DFT results

Compound & Space group & Case & Theory & Remark & Result \\
\hline
Sr6YGa(BO3)6 & R-3 & (3-2-12) surface, ending in O over O and 2 O, from the bulk band edges & r2SCAN & - & surface ionization potential 6.3 eV \\
Tl$_{2}$Fe$_{3}$S$_{4}$ (1 2 3) & Ibam & terminated by 2 Fe over Fe, from the bulk band edges & r2SCAN & - & surface ionization potential 4.3 eV \\
NiSb$_{3}$(PO$_{4}$)$_{6}$ (0001) & R3 & terminated by Ni over 3 O, from the bulk band edges & r2SCAN+U & - & surface ionization potential 8.2 eV \\
BiZn2VO6 & P-1 & (100) surface, ending in O over O and O, from the bulk band edges & r2SCAN & - & surface ionization potential 6.6 eV \\
RbBiF$_{4}$ (1 1 1) & Pnma & - & r2SCAN & - & surface ionization potential 7.0 eV \\
LaSF (1 0 0) & P4/nmm & terminated by LaSF over LaSF, from the bulk band edges & r2SCAN & - & surface ionization potential 5.7 eV \\
Al3BN4 & Cm & (010) surface & r2SCAN & - & surface ionization potential 5.5 eV \\
K$_{3}$NaP$_{2}$O$_{6}$F$_{2}$ (0001) & P-3m1 & terminated by half a plane of K over F, from the bulk band edges & r2SCAN & - & surface ionization potential 5.1 eV \\
La$_{4}$As$_{2}$O$_{3}$S$_{6}$ (0 1 0) & Iba2 & terminated by half a plane of O over LaS, from the bulk band edges & HSE06 & - & surface ionization potential 5.7 eV \\
CdZn3Se4 & Amm2 & (010) surface, ending in Se over 2 Zn, from the bulk band edges & r2SCAN+rVV10 & - & surface ionization potential 5.9 eV \\
Sc$_{2}$InS$_{4}$ (2 0 -1) & C2/m & - & r2SCAN & - & surface ionization potential 5.5 eV \\
Bi2Sb2S3Se3 & - & Sn substituting for Sb (6-fold site) in a sheet, 1 in 12 & r2SCAN & doubtful & ionization potential 5.0 eV \\